At the vdW-DF2 level, Y₂TiFe₃Ge₄ in C222, No. 21 (remark: another spin order may be lower) shows a net magnetic moment of 3.56 μB per formula unit.
At the r2SCAN+rVV10 level, In₃AsSe₆ in P1̄, No. 2 shows a net magnetic moment of 0.00 μB per formula unit.